Simulation summary

Formula, Space group, System, Theory, Adhesion energy per unit area on Ag(111) calculated with r2SCAN+rVV10 [J m⁻²]
trigonal Ca4Au2O9, P-3c1, partner: Ag(111), r²SCAN+rVV10, 1.34